Computed values

We ran PBEsol on HfSi2C3 in No. 44 and found that its volume of the conventional unit cell (12 atoms) is 143.3 Å³.
When SnGeC14 in No. 115 is calculated with PET-OMAD-S (machine-learned potential), the cell volume (16 atoms) is 120.1 Å³ and the volume per atom is 7.507 Å³.
We ran r2SCAN on AuCs2H in No. 123 and found that its unit cell volume (4 atoms) is 134.5 Å³.
We ran PET-OMat-S (machine-learned potential) on RhNaCs2Cl6 in No. 225 and found that its volume of the conventional unit cell is 1143 Å³ and its number of formula units Z is 4.
When ZrAsBr in No. 59 is calculated with r2SCAN+rVV10, the conventional cell volume is 160.0 Å³ and the number of formula units Z is 2.
We ran HSE06 on MgCdHg2S4 in I-42m and found that its unit cell volume is 399.4 Å³, its number of formula units Z is 2 and its volume per atom is 24.96 Å³.
When L10 GaTi in No. 123 is calculated with PET-OMAD-S (machine-learned potential), the unit cell volume is 30.22 Å³ and the number of atoms in the cell is 2.
We ran r2SCAN+rVV10 on SiO2 in Pnma and found that its unit cell volume (12 atoms) is 100.1 Å³ and its volume per atom is 8.338 Å³.
When Lu2GeO5 in No. 15 is calculated with r2SCAN, the unit-cell volume is 864.0 Å³ and the number of formula units Z is 8.
When La2VNiO6 in R-3 is calculated with r2SCAN (remark: not the ground state), the conventional cell volume (hexagonal axes, Z = 3) is 353.7 Å³.
When Ni2CoTa in No. 69 is calculated with r2SCAN, the conventional cell volume is 190.4 Å³ and the number of formula units Z is 4.
We ran r2SCAN+rVV10 on GaMgTeIBr in No. 160 and found that its conventional cell volume (hexagonal axes, 30 atoms) is 916.2 Å³.
When SnSi4C5 in No. 8 is calculated with PET-OMAD-S (machine-learned potential), the unit-cell volume is 226.1 Å³, the number of atoms in the cell is 20 and the volume per atom is 11.30 Å³.
When BiCuNF in No. 156 is calculated with rev-vdW-DF2, the volume of the conventional unit cell is 68.12 Å³ and the number of atoms in the cell is 4.
We ran PET-MAD-S 1.6 (machine-learned potential) on B12GeC2 in No. 8 and found that its unit cell volume (30 atoms) is 241.8 Å³.
We ran PET-OMat-S (machine-learned potential) on SnAgPd3 in No. 160 and found that its conventional cell volume (hexagonal axes, Z = 3) is 265.1 Å³.